[HSE06] CaMn2P2 (space group P-3m1), [0001] axis strained uniaxially by +1.5% (remark: doubtful; without LO-TO splitting): highest zone-center phonon frequency = 274 cm⁻¹